{"compound": "cubic double perovskite barium gadolinium niobate", "method": "r2SCAN", "net magnetization [μB/atom]": 0.70}
{"compound": "CdCa2TeO6", "space_group": "P21/c, monoclinic", "method": "r2SCAN", "vibrational free energy F_vib at T = 50 K [meV atom⁻¹]": 62, "vibrational free energy F_vib at T = 100 K [meV atom⁻¹]": 60, "vibrational free energy F_vib at T = 200 K [meV atom⁻¹]": 50, "vibrational free energy F_vib at T = 298 K [meV atom⁻¹]": 33, "vibrational free energy F_vib at T = 600 K [meV atom⁻¹]": -59, "vibrational free energy F_vib at T = 1000 K [meV atom⁻¹]": -236}
{"compound": "SrPd6Ga12", "space_group": "R-3m", "method": "r2SCAN", "avg. Bader vol. (Sr) [Å^3]": 20.1, "avg. Bader vol. (Pd) [Å^3]": 19.3, "avg. Bader vol. (Ga) [Å^3]": 16.0}
{"compound": "Zr2Ta4Zn3C3 (zirconium tantalum zinc carbide)", "space_group": "C2/c, monoclinic", "method": "r2SCAN", "average Bader charge of Zr [e]": 1.63, "average Bader charge of Ta [e]": 1.25, "average Bader charge of Zn [e]": -0.71, "average Bader charge of C [e]": -2.04}